{"formula": "intermetallic BaAg2Ga5", "sg": "#71", "xc": "r2SCAN", "imaginary part of the interband dielectric function at 3 eV": 11, "imaginary part of the interband dielectric function at 5 eV": 4.7}
{"formula": "zirconium gold carbide (Zr2AuC)", "sg": "#63", "xc": "r2SCAN", "imaginary part of the interband dielectric function at 0.5 eV": 57, "imaginary part of the interband dielectric function at 0.75 eV": 41, "imaginary part of the interband dielectric function at 1 eV": 27, "imaginary part of the interband dielectric function at 1.25 eV": 18, "imaginary part of the interband dielectric function at 1.5 eV": 17, "imaginary part of the interband dielectric function at 2 eV": 16}
{"formula": "niobium molybdenum telluride (Nb3MoTe8)", "sg": "#6", "xc": "HSE06", "computed Eg [eV]": 0.16}
{"formula": "HfSb", "sg": "P213", "case": "(111) surface, ending in half a plane of Sb over 3 Hf", "xc": "r2SCAN", "work function φ [eV]": 3.94}
{"formula": "Cu2ZnGeSe2Te2", "sg": "#42", "xc": "r2SCAN", "remark": "without LO-TO splitting", "highest-frequency Γ mode without LO–TO splitting [1/cm]": 240}
{"formula": "silver iron gallium oxide (Ag2FeGaO4)", "sg": "#164", "xc": "r2SCAN+U", "separation of the two highest valence bands in the VBM spin channel [eV]": 0.00}
{"formula": "yttrium chromium niobium oxide (YCrNbO7)", "sg": "#160", "xc": "r2SCAN+rVV10", "V/N [Å³ per atom]": 15.9}
{"formula": "magnesium mercury selenide (MgHg4Se5)", "sg": "#119", "case": "p-type conduction", "xc": "HSE06+SOC", "absolute Seebeck coefficient S(T = 300 K) at doping level N = 1e+18 cm⁻³ [μV K⁻¹]": 474, "absolute Seebeck coefficient S(T = 300 K) at doping level N = 1e+19 cm⁻³ [μV K⁻¹]": 284, "absolute Seebeck coefficient S(T = 300 K) at doping level N = 1e+20 cm⁻³ [μV K⁻¹]": 121, "absolute Seebeck coefficient S(T = 300 K) at doping level N = 1e+21 cm⁻³ [μV K⁻¹]": 35}